Within r2SCAN+rVV10, CuGaGeP3 (No. 129) is found to have a volume of the conventional unit cell (Z = 2) of 194.4 Å³.
AlAuZn2 (No. 123) was studied in MACE-MPA-0 (machine-learned potential), where its volume of the conventional unit cell equals 64.01 Å³, its number of atoms in the cell equals 4 and its volume per atom equals 16.00 Å³.
IO2 (No. 14) was studied in r2SCAN+rVV10, where its volume of the conventional unit cell equals 404.2 Å³ and its number of atoms in the cell equals 24.
Within HISS, CZr6 (No. 162) is found to have a volume of the conventional unit cell of 149.2 Å³ and a number of atoms in the cell of 7.
Within r²SCAN, CaNdRu2Al2B (I4mm) is found to have a volume of the conventional unit cell (14 atoms) of 272.9 Å³.
Within r2SCAN+D3(BJ)-ATM, hexagonal Al4C4Si is found to have a volume of the conventional unit cell of 200.0 Å³ and a number of atoms in the cell of 18.
CHf (No. 186) was studied in MS2, where its volume of the conventional unit cell equals 113.3 Å³, its number of formula units Z equals 4 and its volume per atom equals 14.17 Å³.
BeNaP (No. 194) was studied in LDA, where its volume of the conventional unit cell equals 97.15 Å³ and its number of formula units Z equals 2.
Au4NiS3 (No. 1) was studied in r2SCAN+rVV10, where its volume of the conventional unit cell equals 550.4 Å³ and its number of atoms in the cell equals 32.
Within LDA, 2H-AlCuO2 (No. 194) is found to have a volume of the conventional unit cell (Z = 2) of 76.92 Å³ and a volume per atom of 9.615 Å³.
Within PBE+D3(BJ), CSi (No. 187) is found to have a volume of the conventional unit cell (Z = 1) of 17.67 Å³.
LiO2 (No. 225) was studied in MACE-MPA-0 (machine-learned potential), where its volume of the conventional unit cell (Z = 4) equals 121.2 Å³.